First-principles data

Compound & Case & Theory & Result \\
\hline
zinc blende BAs & C_As–Si_B center & HSE06 & binding energy (positive if they attract) (Fermi level at the valence band's top) 1.61 eV; binding energy (positive if they attract) (Fermi level at mid-gap) 1.61 eV; binding energy (positive if they attract) (Fermi level at the conduction band's bottom) 1.61 eV; binding energy (positive if they attract) (between neutral defects) 3.44 eV \\
beta-Si3N4 & Ge_Si–P_Si center & r2SCAN & binding energy (positive if they attract) (Ge_Si(0) + P_Si(+1) → Ge_Si–P_Si(+1)) 0.06 eV; binding energy (positive if they attract) (Ge_Si(0) + P_Si(-1) → Ge_Si–P_Si(-1)) 0.17 eV \\